Simulation summary

Within HSE06 hybrid DFT, Ba2SiGeTe6 in P-1 (P-1 order with 0% unlike pairs) (remark: doubtful: it includes the strain energy of another functional's geometry) is found to have an energy relative to the P1 order of -0.660 meV/atom.